Calculated properties

With r2SCAN meta-GGA, we obtain for HfNiSb (space group F-43m) a unit-cell volume of 224.2 Å³ and a number of atoms in the cell of 12.
Calculations on KNi<sub>5</sub>InN<sub>2</sub> (space group P4/mmm) with r2SCAN meta-GGA yield a cell volume V (Z = 1) of 127.5 Å³ and a volume per atom of 14.17 Å³.
Calculations on Bi<sub>2</sub>NiGaO<sub>6</sub> (space group P4mm) with r²SCAN+U yield a cell volume of 123.7 Å³, a number of formula units Z of 1 and a volume per atom of 12.37 Å³.
Calculations on TiNb2CN2 (space group Cm) with TM yield a unit-cell volume of 128.2 Å³ and a number of formula units Z of 2.
With GGA-PBE, we obtain for PdPtGeSi (space group Pmn2<sub>1</sub>) a volume of the conventional unit cell of 129.0 Å³, a number of atoms in the cell of 8 and a volume per atom of 16.13 Å³.
Calculations on Ta<sub>2</sub>CrGe<sub>3</sub>C<sub>6</sub> (space group P3m1) with HISS yield a conventional cell volume of 150.5 Å³ and a number of atoms in the cell of 12.
With r²SCAN+rVV10, we obtain for Be<sub>4</sub>AlAsSe<sub>4</sub> (space group I-4) a volume of the conventional unit cell of 364.4 Å³, a number of atoms in the cell of 20 and a volume per atom of 18.22 Å³.
Calculations on GeSnC (space group P3m1) with DFT-LDA yield a volume of the unit cell of 116.8 Å³, a number of formula units Z of 2 and a volume per atom of 19.46 Å³.
With r2SCAN meta-GGA, we obtain for BaAgIn<sub>6</sub> (space group P4/mmm) a unit cell volume of 222.3 Å³ and a number of atoms in the cell of 8.
With mBEEF, we obtain for Pt<sub>2</sub>LiB (space group P-3m1) a unit-cell volume of 52.13 Å³ and a number of atoms in the cell of 4.
With GGA-PBE, we obtain for ZnF<sub>2</sub> (space group Pbcn) a unit cell volume of 144.5 Å³ and a number of formula units Z of 4.
Calculations on PbZrTe<sub>3</sub> (space group P6<sub>3</sub>/mmc) with PET-OMat-S (machine-learned potential) yield a unit cell volume of 332.2 Å³ and a number of atoms in the cell of 10.
Calculations on Sr<sub>2</sub>Ga<sub>2</sub>I (space group P6<sub>3</sub>/mmc) with r²SCAN+rVV10 yield a cell volume V of 302.2 Å³ and a number of atoms in the cell of 10.
With r2SCAN meta-GGA, we obtain for CaFeZr2N4 (space group Cmcm) a volume of the unit cell (Z = 4) of 402.2 Å³ and a volume per atom of 12.57 Å³.
Calculations on CsPt2Ge2 (space group I4/mmm) with r2SCAN meta-GGA yield a cell volume (10 atoms) of 252.6 Å³ and a volume per atom of 25.26 Å³.
With GGA-PBEsol, we obtain for Pb3In2O5F2 (space group I4/mmm) a volume of the conventional unit cell (24 atoms) of 374.2 Å³.
With r²SCAN+rVV10, we obtain for shannonite Pb<sub>2</sub>O(CO<sub>3</sub>) a cell volume of 423.9 Å³ and a number of atoms in the cell of 28.
With PET-OMAD-S (machine-learned potential), we obtain for Sc<sub>2</sub>AlN<sub>3</sub> (space group Pmmm) a unit-cell volume (Z = 2) of 123.7 Å³.
With HSE06 hybrid DFT, we obtain for MoP<sub>2</sub> (space group Cmc2<sub>1</sub>) a unit-cell volume of 172.7 Å³ and a number of formula units Z of 4.
Calculations on TiNbN<sub>2</sub> (space group R-3m) with MACE-MPA-0 (machine-learned potential) yield a cell volume V (hexagonal axes, 12 atoms) of 122.5 Å³.
Calculations on W<sub>3</sub>Ta<sub>5</sub> (space group Cmm2) with GGA-PBEsol yield a unit cell volume (16 atoms) of 269.2 Å³.
With r2SCAN meta-GGA, we obtain for Gd<sub>3</sub>YO<sub>6</sub> (space group R-3) a cell volume V (hexagonal axes, 60 atoms) of 934.2 Å³.
Calculations on TiV<sub>2</sub>O<sub>4</sub> (space group P-1) with r²SCAN+U yield a volume of the unit cell of 74.69 Å³ and a number of atoms in the cell of 7.
With MS2, we obtain for xenotime ErPO<sub>4</sub> a unit cell volume (Z = 4) of 277.4 Å³ and a volume per atom of 11.56 Å³.